With r2SCAN, we obtain for Rh3Th2Si5 (Ibam, orthorhombic) a volume of the conventional unit cell of 687.6 Å³ and a number of formula units Z of 4.
With PBEsol, we obtain for Ga3Sc (Fm-3m, cubic) a volume of the conventional unit cell of 286.6 Å³ and a number of formula units Z of 4.
With r2SCAN, we obtain for YAsV2O8 (I-4m2) a volume of the conventional unit cell (Z = 2) of 304.3 Å³.
With PBEsol, we obtain for Ru2CeP2 (I4/mmm, tetragonal) a volume of the conventional unit cell (10 atoms) of 156.3 Å³.